First-principles data

r²SCAN run on RhPd3In4 (P4/mmm) (remark: metallic, and in good metals electrons carry most of the heat) finished: longitudinal sound speed = 4.09 km/s, minimum lattice thermal conductivity = 0.61 W/(m K)